Computed values

Within VASP (PBEsol, Makov-Payne), vacant four-coordinate lattice site next to Sc in ZrO2 at a chemical potential offset Δμ(O) = −4 eV (remark: Fermi level 2 eV below the conduction edge) is found to have an E^f of 1.27 eV.